DFT results

L12 Al3Sc in Pm-3m, #221 by DFT-r2SCAN → unit-cell volume (Z = 1) 68.24 Å³, volume per atom 17.06 Å³